crystal & space group & case & functional & calculated band gap [eV] \\
\hline
AgAu4In & C2 & - & DFT (PBEsol) & 0.0 \\
C23H32O6 & P1 & - & r2SCAN+rVV10 & 3.5 \\
Rb2CsIrO6 & Fm-3m & - & SCAN0 & 2.2 \\
NaGeO & I4/mmm & - & DFT-LDA & 0.0 \\
La5IrS4 & I4/mmm & - & r2SCAN+rVV10 & 0.0 \\
Cs2WSCl5 & I4mm & - & HSE06 hybrid DFT & 2.0 \\
Mn2Co3Si & P63/mmc & with the lattice vectors of Ti2Co3Si & DFT (PBEsol) & 0.0 \\
CaIn2Si2O8 & P21/c & - & HSE06 hybrid DFT & 4.6 \\